r2SCAN+rVV10 predicts that W2N (space group P63/mmc) has a unit cell volume (6 atoms) of 72.24 Å³ and a volume per atom of 12.04 Å³. r2SCAN+rVV10 predicts that Ca2PbI6 (space group C2/m) has a unit cell volume (Z = 2) of 742.6 Å³. DFT (PBE) gives IrSe2 (space group Pa-3, No. 205) a unit cell volume (12 atoms) of 226.1 Å³. rev-vdW-DF2 gives MoZrS4 (space group P-6m2, No. 187) a unit cell volume (Z = 1) of 119.8 Å³ and a volume per atom of 19.97 Å³. HSE12s predicts that Nb3B4 (space group Immm, No. 71) has a unit cell volume (14 atoms) of 143.9 Å³ and a volume per atom of 10.28 Å³. PET-MAD-S 1.6 (machine-learned potential) gives rhombohedral Sb (space group R-3m) a unit cell volume (hexagonal axes, 6 atoms) of 190.2 Å³ and a volume per atom of 31.70 Å³. PBE+D3 predicts that BiSbTe3 (space group P2/m, No. 10) has a unit cell volume (10 atoms) of 343.7 Å³. r2SCAN meta-GGA gives ScHfTi2N4 (space group P63/mmc) a unit cell volume of 166.7 Å³ and a number of formula units Z of 2. r2SCAN meta-GGA predicts that Co2MgSi (space group P4/mmm, No. 123) has a unit cell volume (4 atoms) of 47.08 Å³. r2SCAN meta-GGA gives HfSiC2 (space group P63mc, No. 186) a unit cell volume of 104.6 Å³, a number of formula units Z of 2 and a volume per atom of 13.07 Å³. PET-OMAD-S (machine-learned potential) gives In3P2Sb (space group P31m, No. 157) a unit cell volume of 338.2 Å³, a number of formula units Z of 2 and a volume per atom of 28.18 Å³. r2SCAN meta-GGA gives In3GaO6 (space group Ia-3) a unit cell volume of 981.6 Å³ and a number of atoms in the cell of 80.